r2SCAN with HSE06 band edges run on ordered Hf0.75Zr0.25O2 [P1], fluorine replacing oxygen (F_O), Wyck. 1a, frac. coords. 0.34 0.64 0.6 finished: unpaired electrons (charge +1) = 0.00, unpaired electrons (charge 0) = 1, unpaired electrons (charge -1) = 0.00
r2SCAN with HSE06 band edges run on Sr3B6O11F2 [P2_1], interstitial fluorine (F_i) finished: unpaired electrons (charge +1) = 0.00, unpaired electrons (charge 0) = 1, unpaired electrons (charge -1) = 0.00